Task: estimate the r²SCAN result for Zr<sub>2</sub>CoSn<sub>2</sub> (C2/m).
Answer: net magnetic moment μ 0.0 μB per atom

Task: estimate the r²SCAN result for YbYAl<sub>6</sub>(BO<sub>3</sub>)<sub>8</sub> (R32).
Answer: net magnetic moment μ 0.0 μB per atom

Q: What does HSE give for Mo2IrO6 (P-3m1) (remark: not the ground state)?
A: The net magnetic moment μ is 0.4 μB per atom.

Task: estimate the r²SCAN result for HfNb<sub>4</sub>Mo (Pmma).
Answer: net magnetic moment μ 0.0 μB per atom